Computed values

WMo2Se2S4 [P3m1] | r2SCAN+rVV10 | valence-band separation Ev1 − Ev2 0.28 eV
K2B2S5 [No. 62] | r2SCAN+rVV10 | valence-band separation Ev1 − Ev2 0.00 eV
Rb2AlHF4 [No. 123] | DFT (r2SCAN) | valence-band separation Ev1 − Ev2 1.68 eV
SrIn2P2 [No. 11] | r2SCAN+rVV10 | valence-band separation Ev1 − Ev2 0.25 eV